{"formula": "In₂PbBr₆", "sg": "R3, no. 146", "xc": "r2SCAN", "volume of the conventional unit cell (hexagonal axes, Z = 3) [Å³]": 921.0}
{"formula": "TaIr₃", "sg": "I4/mmm, no. 139", "xc": "r2SCAN", "volume of the conventional unit cell (16 atoms) [Å³]": 237.8}
{"formula": "MnCr₂CuN", "sg": "P4/mmm, no. 123", "xc": "r2SCAN", "volume of the conventional unit cell [Å³]": 59.98, "number of atoms in the cell": 5}
{"formula": "CuNbO₃", "sg": "C2/m, no. 12", "xc": "r2SCAN+rVV10", "volume of the conventional unit cell [Å³]": 531.2, "number of atoms in the cell": 40}